| Formula | Space group | Case | Functional | Binding energy of one added O atom [eV] | Volume that one added O atom takes up [Å³] | Change of the cell's net moment with one O atom added [μB] |
|---|---|---|---|---|---|---|
| Sn₄Zr₅ | P6₃/mcm | Oᵢ center | LDA | 3.19 | 11.9 | 0.00 |